Calculated properties

tetragonal Ni2LaGeSb (P4/nmm) by r2SCAN+rVV10 → pressure coefficient of the highest zone-center phonon frequency 4.80 cm⁻¹ per GPa, mode Grüneisen parameter γi for the highest zone-centre optical mode 2.39, pressure coefficient of the highest-frequency Raman mode 4.58 cm⁻¹ per GPa, minimum Grüneisen parameter of zone-center modes above 50 cm⁻¹ 0.94, bulk modulus from hydrostatic compression 113 GPa, maximum phonon frequency ω_max at the Gamma point (no NAC) 227 1/cm